{"compound": "orthorhombic praseodymium scandate", "method": "r2SCAN+rVV10", "remark": "4f levels left out", "computed VBM–CBM gap [eV]": 4.87, "lab value": "band gap 4.74 eV"}
{"compound": "CdHgC2N4", "space_group": "R-3m", "system": "2 + 2 superlattice", "method": "DFT-HSE06", "computed VBM–CBM gap [eV]": 2.36}
{"compound": "stillwellite-type PrGeBO5", "space_group": "P3_1", "method": "DFT-HSE06", "remark": "4f levels left out", "computed VBM–CBM gap [eV]": 6.03}
{"compound": "CaAg2S2", "space_group": "I4_1/amd", "method": "vdW-DF", "computed VBM–CBM gap [eV]": 1.72}
{"compound": "MgHfNi2", "space_group": "Cmmm", "method": "SOGGA", "computed VBM–CBM gap [eV]": 0.00}
{"compound": "Y3PO3", "space_group": "C2/m", "method": "DFT-HSE06", "computed VBM–CBM gap [eV]": 2.10}
{"compound": "ordered AlP0.2Sb0.8", "space_group": "I-4", "system": "(1 0 0) surface plane, 14.2 Å film", "method": "DFT-PBEsol", "computed VBM–CBM gap [eV]": 0.29}
{"compound": "Pd3Bi2", "space_group": "Ibam", "method": "DFT-HSE06", "computed VBM–CBM gap [eV]": 0.00}